The (1 1 1) face of In₂La₆N (Fm3̄m) (slab thickness = 5.8 Å) was studied in r²SCAN, where its workfunction equals 2.89 eV. Sn₂O₃ (tin sesquioxide) (C2/m) (biaxial ε∥ = -1%, (001) plane) was studied in r2SCAN+D3(BJ), where its longest O bond length in the first coordination shell equals 2.132 Å and its out-of-plane strain normal to (001) equals 0.319 %. CeCl₇Na₃ (Cm) was studied in HSE, where its theoretical Eg^dir equals 2.21 eV, its bandgap calculated with spin–orbit coupling (SOC) equals 2.04 eV and its theoretical smallest direct gap including spin–orbit coupling (SOC) equals 2.04 eV. Within r2SCAN with independent particles and HSE06's gap, where absorption reaches 1 per μm, CdSnO₃ (cadmium metastannate) (Pnma) (gap: HSE06, wavelength: 589, thickness: 500) (remark: 0.72 eV above the gap) is found to have a photon energy at which the absorption coefficient reaches 1 μm⁻¹ of 3.34 eV. NiSi₂Sr (R3̄m) was studied in r²SCAN (remark: without LO-TO splitting), where its highest phonon wavenumber at q = 0 (without LO–TO splitting) equals 334 1/cm. Within GGA-PBEsol, Co₂Ge₂W (Fmmm) is found to have a cell volume per atom of 13.2 Å³/atom. N on O's site next to Sn on Zn's site in wurtzite ZnO (P63mc) was studied in HSE, where its E_bind ((N_{O}–Sn_{Zn}) (q = +1) from N_{O} (q = -1) + Sn_{Zn} (q = +2), energy cost of separating the pair) equals 1.93 eV. Ac₂PtZn₃ (Pmm2) was studied in r²SCAN, where its cell volume per atom equals 24.7 Å³/atom.